Crystal; Space group; Functional; Result
BaZrN2; R-3m; PET-OMAD-S (machine-learned potential); unit cell volume (hexagonal axes, Z = 3) 186.7 Å³
Ac2C3; I-43d; DFT (r2SCAN); "conventional cell volume 776.4 Å³; number of atoms in the cell 40"
BaRh2Cu3; Cmcm; DFT (r2SCAN); "unit-cell volume 438.2 Å³; number of atoms in the cell 24"
Ba2PdCuSn4; Amm2; DFT (r2SCAN); "unit cell volume 443.7 Å³; number of atoms in the cell 16"
Eu2CuAu3Ge4; C222; DFT (PBEsol); cell volume V (Z = 2) 386.4 Å³
MgGa; Cmmm; PET-MAD-S 1.6 (machine-learned potential); "volume of the unit cell (Z = 4) 149.9 Å³; volume per atom 18.74 Å³"
TiRuPt; P6_3/mmc; DFT (PBEsol); unit cell volume (Z = 2) 87.04 Å³
CdZn5O6; P3m1; MACE-MPA-0 (machine-learned potential); "conventional cell volume (Z = 1) 157.2 Å³; volume per atom 13.10 Å³"
IrNi3; C2/m; DFT (PBEsol); "volume of the conventional unit cell 91.59 Å³; number of atoms in the cell 8"
Cs2ZnTiTe4; I-42m; hybrid DFT (HSE06); cell volume (Z = 2) 610.0 Å³
Cs2TlZrOF5; I4mm; DFT (r2SCAN); "volume of the conventional unit cell (Z = 2) 427.4 Å³; volume per atom 21.37 Å³"
ScPoAt; Pmmn; r2SCAN+rVV10; unit cell volume (6 atoms) 216.4 Å³